Calculated properties

With r²SCAN+rVV10, we obtain for tetragonal KGe2I5 (I4/mcm) a unit cell volume (32 atoms) of 1167 Å³ and a volume per atom of 36.47 Å³.
With r2SCAN meta-GGA, we obtain for rhombohedral Ti2Al4C5 (R-3m) a unit cell volume (hexagonal axes, Z = 3) of 360.0 Å³.
With r2SCAN meta-GGA, we obtain for monoclinic TiTaC (P21/m) a unit cell volume of 80.82 Å³ and a number of formula units Z of 2.
Calculations on SrCu4Sn2 (I4/mcm) with DFT (PBEsol) yield a unit cell volume (Z = 4) of 505.7 Å³ and a volume per atom of 18.06 Å³.
Calculations on orthorhombic Li2AuAs (Cmcm) with r2SCAN meta-GGA yield a unit cell volume (Z = 4) of 281.6 Å³.
With r2SCAN meta-GGA, we obtain for cubic PbCrO3 (Pm-3m) a unit cell volume (5 atoms) of 57.00 Å³.
Calculations on hexagonal Zr2NiP2 (P63/mmc) with r2SCAN meta-GGA yield a unit cell volume of 160.5 Å³ and a number of formula units Z of 2.
Calculations on tetragonal KGdCu2O4 (P4/mmm) with r²SCAN+U+rVV10 yield a unit cell volume (8 atoms) of 104.3 Å³.
With DFT (PBEsol), we obtain for tetragonal TlInSeBr6 (I-4) a unit cell volume of 532.7 Å³ and a number of atoms in the cell of 18.
Calculations on orthorhombic Cs4Na2Y2(O2)F10 (Fmmm) with r²SCAN+rVV10 yield a unit cell volume of 1500 Å³, a number of formula units Z of 4 and a volume per atom of 18.75 Å³.
With r2SCAN meta-GGA, we obtain for cubic Cr12PdRh3 (Fm-3) a unit cell volume (Z = 4) of 777.8 Å³.
Calculations on orthorhombic BaPaTaO6 (Pna21) with r2SCAN meta-GGA yield a unit cell volume of 562.0 Å³ and a number of atoms in the cell of 36.